First-principles data

| Crystal | Space group | Method | Result |
|---|---|---|---|
| NaF$_{3}$ | R-3m | r2SCAN | unit cell volume (hexagonal axes, 12 atoms) 135.2 Å³ |
| PbSiGe$_{2}$ | P-4m2 | PBEsol | unit cell volume 103.5 Å³; number of atoms in the cell 4 |
| ZnScS$_{2}$ | R-3m | AM05 | unit cell volume (hexagonal axes, 12 atoms) 203.7 Å³ |
| NaHgVO$_{4}$ | Cmcm | r2SCAN+rVV10 | unit cell volume 386.4 Å³; number of formula units Z 4 |
| BaFeAlO4 | C2 | r2SCAN+U | unit cell volume 435.4 Å³; number of atoms in the cell 28 |
| Li$_{2}$Be$_{2}$PAs | P-6m2 | vdW-DF-cx | unit cell volume 88.69 Å³; number of formula units Z 1 |
| Tl$_{2}$PdClBr$_{3}$ | Amm2 | PBEsol | unit cell volume (Z = 2) 448.3 Å³ |
| Sr$_{2}$Ru | Fm-3m | PBEsol | unit cell volume (Z = 4) 360.6 Å³ |
| BaSrSi$_{2}$ | Pmmn | PBE | unit cell volume 236.7 Å³; number of formula units Z 2; volume per atom 29.59 Å³ |
| Pt$_{2}$Al$_{3}$ | P-3m1 | HSE06+D3 | unit cell volume (5 atoms) 76.50 Å³ |
| Sr$_{4}$AuGa | P4/mmm | HSE06 | unit cell volume 225.7 Å³; number of atoms in the cell 6; volume per atom 37.61 Å³ |
| GeSSe | P3m1 | PBE+D3(BJ) | unit cell volume 124.4 Å³; number of atoms in the cell 6 |
| Zr$_{2}$CSn MAX phase | P6$_{3}$/mmc | r2SCAN | unit cell volume (8 atoms) 144.7 Å³ |
| Li$_{2}$TlCu$_{2}$Te$_{3}$ | P-4m2 | r2SCAN | unit cell volume (Z = 1) 192.2 Å³; volume per atom 24.02 Å³ |
| K$_{5}$BaSrSb$_{3}$ | I-4m2 | r2SCAN | unit cell volume 863.3 Å³; number of atoms in the cell 20 |
| BeS | Cc | r2SCAN | unit cell volume (Z = 80) 2445 Å³ |